Calculated properties

r²SCAN predicts that hexagonal GaV$_{4}$C$_{2}$P in P-6m2 has a cell volume (8 atoms) of 91.33 Å³ and a volume per atom of 11.42 Å³. r²SCAN predicts that trigonal WTiC in P3m1 has a cell volume of 37.48 Å³ and a number of formula units Z of 1. vdW-DF3-opt1 gives SrBaAgBi in F-43m a volume of the unit cell (Z = 4) of 533.4 Å³ and a volume per atom of 33.34 Å³. r²SCAN gives tetragonal In$_{2}$LuScO$_{6}$ in I-42m a volume of the unit cell (20 atoms) of 256.6 Å³ and a volume per atom of 12.83 Å³. PBEsol predicts that orthorhombic Sn$_{2}$MgS$_{2}$Se in Immm has a unit cell volume (12 atoms) of 272.3 Å³. BLYP+D3(BJ) gives tetragonal CuSrOF in P4/nmm a unit-cell volume of 110.1 Å³ and a number of formula units Z of 2. r²SCAN predicts that tetragonal Pt$_{2}$NbLi in P4/mmm has a unit cell volume of 57.79 Å³, a number of atoms in the cell of 4 and a volume per atom of 14.45 Å³. HSEsol predicts that tetragonal Cu$_{2}$MoTi$_{3}$ in P4/mmm has a volume of the unit cell of 87.01 Å³, a number of atoms in the cell of 6 and a volume per atom of 14.50 Å³. PET-OMAD-S (machine-learned potential) predicts that WP in P-6m2 has a unit-cell volume of 28.49 Å³ and a number of atoms in the cell of 2. r²SCAN gives Ti8N in Fm-3m a unit cell volume (36 atoms) of 564.8 Å³. r²SCAN predicts that Y3PdPt2 in Cmmm has a cell volume V (Z = 2) of 254.2 Å³. r²SCAN gives orthorhombic BaBr2 in Pnma a volume of the unit cell of 414.8 Å³, a number of formula units Z of 4 and a volume per atom of 34.57 Å³. r²SCAN+rVV10 predicts that ZrN2O5 in P-1 has a unit-cell volume (Z = 8) of 897.3 Å³. GFN1-xTB (tight binding) predicts that monoclinic AlGa$_{2}$P$_{3}$ in Cc has a cell volume V of 530.6 Å³ and a number of atoms in the cell of 24. AM05 gives tetragonal ZnAgIn$_{2}$Ba in I4mm a cell volume V of 252.6 Å³ and a number of formula units Z of 2. EAM (force field) predicts that trigonal Cu$_{3}$Ni$_{4}$Co$_{3}$ in P3m1 has a cell volume V of 113.2 Å³ and a number of atoms in the cell of 10.